Simulation summary

compound, symmetry, system, theory, result
TlNi3O6, "C2/m, monoclinic", -, PBEsol+DMFT, electronic heat capacity coefficient γ 25.99 mJ/(mol K²)
C16 Zr2Ni, -, -, r2SCAN, isochoric heat capacity (50 K) 24.0 J/(mol K); isochoric heat capacity (100 K) 52.8 J/(mol K); isochoric heat capacity (200 K) 68.1 J/(mol K); isochoric heat capacity (298 K) 71.7 J/(mol K); isochoric heat capacity (600 K) 74.1 J/(mol K); isochoric heat capacity (1000 K) 74.4 J/(mol K)
TiTaRuAl5, "P4/mmm, tetragonal", -, PBEsol+DMFT, electronic heat capacity coefficient γ 14.456 mJ/(mol K²)
SrMg5Bi4, P-3m1, -, PET-OMAD-S (machine-learned potential), lowest optical phonon at the zone centre (negative if imaginary) 34.43 cm⁻¹; mean linear thermal expansion coefficient at 300 K 22.35 10⁻⁶/K; mean Grüneisen parameter at 300 K 1.805; heat capacity at constant pressure at 300 K 248.6 J/(mol K); entropy at 298.15 K 433.4 J/(mol K)
Ti2Ta2CoAl7, "Imm2, orthorhombic", -1.5% (001) biaxial strain, PBEsol+DMFT, electronic heat capacity coefficient γ 19.61 mJ/(mol K²)
NbV4Ga3, "P4/mmm, tetragonal", "double counting: fixed, bands: r2scan, kelvin: 600", r2SCAN+DMFT at 600 K with a fixed double counting, "magnetic ions' share of the states at the poorer edge of the gap by DMFT, taken as 0 if there is no gap or a wide band sets it 0.00 %; electronic heat capacity coefficient by DMFT 31.2 mJ/(mol K²)"
Y2FeZn, P4/mmm, -, r2SCAN, energy above hull 139 meV/atom; cohesive energy 3.66 eV/atom; states at Fermi level 0.98 per eV per atom; unenhanced Sommerfeld coefficient 9.20 mJ/(mol K²); density 5.65 g/cm³
CaRu2S5O, "Cm, monoclinic", -, PBEsol+DMFT, electronic heat capacity coefficient γ 6.939 mJ/(mol K²)
YbBi2O4Cl, "P4/mmm, tetragonal", -, r2SCAN, vibrational entropy (50 K) 24.0 J/(mol K); vibrational entropy (100 K) 72.0 J/(mol K); vibrational entropy (200 K) 155.2 J/(mol K); vibrational entropy (298 K) 218.4 J/(mol K); vibrational entropy (600 K) 345.6 J/(mol K); vibrational entropy (1000 K) 444.8 J/(mol K)
HfAuZn, "P63/mmc, hexagonal", -, r2SCAN, energy above hull 20 meV/atom; cohesive energy 4.20 eV/atom; states at Fermi level 0.51 per eV per atom; unenhanced Sommerfeld coefficient 3.63 mJ/(mol K²); density 14.14 g/cm³; formation energy with spin-orbit coupling -0.480 eV/atom
FePt5Cu2, "I4/mmm, tetragonal", -, r2SCAN, energy above hull 11 meV/atom; cohesive energy 5.34 eV/atom; states at Fermi level 0.50 per eV per atom; unenhanced Sommerfeld coefficient 9.52 mJ/(mol K²); density 17.09 g/cm³; formation energy with spin-orbit coupling -0.212 eV/atom
KSr2TcO5, Immm, -, r2SCAN, energy above hull 42 meV/atom; cohesive energy 5.13 eV/atom; states at Fermi level 0.30 per eV per atom; unenhanced Sommerfeld coefficient 6.30 mJ/(mol K²); density 4.77 g/cm³
Mg2Al2S5, "P-3m1, trigonal", -, r2SCAN+rVV10, vibrational entropy (50 K) 11.7 J/(mol K); vibrational entropy (100 K) 51.3 J/(mol K); vibrational entropy (200 K) 140.4 J/(mol K); vibrational entropy (298 K) 212.4 J/(mol K); vibrational entropy (600 K) 357.3 J/(mol K); vibrational entropy (1000 K) 468.9 J/(mol K)
In3Ga13, Pmm2, -, r2SCAN, energy above hull 89 meV/atom; cohesive energy 2.67 eV/atom; states at Fermi level 0.37 per eV per atom; unenhanced Sommerfeld coefficient 14.1 mJ/(mol K²); density 6.52 g/cm³
Y3Ni4In4, "Immm, orthorhombic", -, r2SCAN, energy above hull 98 meV/atom; cohesive energy 4.11 eV/atom; states at Fermi level 0.67 per eV per atom; unenhanced Sommerfeld coefficient 17.4 mJ/(mol K²); density 7.38 g/cm³
Co3AgAl4, "Im-3m, cubic", -, PBEsol+DMFT, electronic heat capacity coefficient γ 23.832 mJ/(mol K²)
Cu6Sn5 with Au substituted for 1 of the 12 Cu atoms, -, -, r2SCAN, volume change on forming from the elements -5.20 %; heat of formation -0.0491 eV/atom; energy above competing phases 0.012 eV/atom
Mn3Co4Si, I4/mmm, -, "r2SCAN, harmonic", "vibrational entropy at 298 K by r2SCAN 184.0 J/(mol K); highest phonon at Γ without the LO shift by r2SCAN 353 cm⁻¹; most imaginary phonon (negative, or 0 if there is none) by r2SCAN 0 cm⁻¹; lowest optical phonon at Γ (negative if imaginary) by r2SCAN 208 cm⁻¹; mean phonon frequency by r2SCAN 248 cm⁻¹; zero-point energy by r2SCAN 46.0 meV per atom"
TiPt, "Pnma, orthorhombic", -, r2SCAN, energy above hull 0.0 meV/atom; states at Fermi level 0.56 per eV per atom; unenhanced Sommerfeld coefficient 2.64 mJ/(mol K²); density 12.5 g/cm³; formation energy with spin-orbit coupling -0.999 eV/atom
Zr6NbZn5, "Immm, orthorhombic", -, r2SCAN, energy above hull 24 meV/atom; cohesive energy 4.24 eV/atom; states at Fermi level 0.88 per eV per atom; unenhanced Sommerfeld coefficient 24.8 mJ/(mol K²); density 7.13 g/cm³
ScTiN2, R-3m, -, "r2SCAN, quasi-harmonic to first order, at constant pressure, with the electrons' part, if any", heat capacity at constant pressure at 300 K by r2SCAN 76.0 J/(mol K)
La2AuAl3, "P63/mmc, hexagonal", -, r2SCAN, energy above hull 38 meV/atom; cohesive energy 4.32 eV/atom; states at Fermi level 0.42 per eV per atom; unenhanced Sommerfeld coefficient 6.00 mJ/(mol K²); density 7.02 g/cm³; formation energy with spin-orbit coupling -0.654 eV/atom
ordered Ni2Ga0.5Al0.5, "C2/m, monoclinic", -, r2SCAN, energy above hull 90 meV/atom; cohesive energy 4.51 eV/atom; states at Fermi level 0.55 per eV per atom; unenhanced Sommerfeld coefficient 3.87 mJ/(mol K²); density 8.09 g/cm³
Y6ZnAl5, "Cmmm, orthorhombic", -, r2SCAN, energy above hull 23 meV/atom; cohesive energy 4.12 eV/atom; states at Fermi level 0.35 per eV per atom; unenhanced Sommerfeld coefficient 10.0 mJ/(mol K²); density 4.36 g/cm³
L21 Co2FeSi, -, -, r2SCAN, vibrational entropy (50 K) 2.4 J/(mol K); vibrational entropy (100 K) 16.8 J/(mol K); vibrational entropy (200 K) 56.8 J/(mol K); vibrational entropy (298 K) 89.6 J/(mol K); vibrational entropy (600 K) 154.8 J/(mol K); vibrational entropy (1000 K) 204.4 J/(mol K)
Ca3FeRhO6, "R-3c, rhombohedral", -, r2SCAN+U, vibrational entropy (50 K) 8 J/(mol K); vibrational entropy (100 K) 45 J/(mol K); vibrational entropy (200 K) 140 J/(mol K); vibrational entropy (298 K) 220 J/(mol K); vibrational entropy (600 K) 389 J/(mol K); vibrational entropy (1000 K) 525 J/(mol K)
Ni2GaP, P21/c, -, r2SCAN, energy above hull 17 meV/atom; cohesive energy 4.36 eV/atom; states at Fermi level 0.32 per eV per atom; unenhanced Sommerfeld coefficient 3.00 mJ/(mol K²); density 7.29 g/cm³
TiPt3Al, "C2/c, monoclinic", -, r2SCAN, energy above hull 38 meV/atom; cohesive energy 6.06 eV/atom; states at Fermi level 0.37 per eV per atom; unenhanced Sommerfeld coefficient 4.35 mJ/(mol K²); density 14.63 g/cm³; formation energy with spin-orbit coupling -0.972 eV/atom
Fe3VSe4, "P-4, tetragonal", -, r2SCAN, isochoric heat capacity (50 K) 57.6 J/(mol K); isochoric heat capacity (100 K) 117.6 J/(mol K); isochoric heat capacity (200 K) 169.6 J/(mol K); isochoric heat capacity (298 K) 184.8 J/(mol K); isochoric heat capacity (600 K) 196.0 J/(mol K); isochoric heat capacity (1000 K) 198.4 J/(mol K)
AcCuSb2, "P4/nmm, tetragonal", -, r2SCAN+rVV10, energy above hull 0.0 meV/atom; cohesive energy 4.20 eV/atom; states at Fermi level 0.29 per eV per atom; unenhanced Sommerfeld coefficient 2.68 mJ/(mol K²); density 8.34 g/cm³; formation energy with spin-orbit coupling -0.805 eV/atom
SrLa12Ni6, "Im-3, cubic", -, r2SCAN, energy above hull 39 meV/atom; cohesive energy 4.21 eV/atom; states at Fermi level 1.37 per eV per atom; unenhanced Sommerfeld coefficient 61.4 mJ/(mol K²); density 6.09 g/cm³
Ca3Pd3TlPb2, "Amm2, orthorhombic", -, r2SCAN, energy above hull 4 meV/atom; cohesive energy 3.58 eV/atom; states at Fermi level 0.41 per eV per atom; unenhanced Sommerfeld coefficient 8.73 mJ/(mol K²); density 8.39 g/cm³; formation energy with spin-orbit coupling -0.677 eV/atom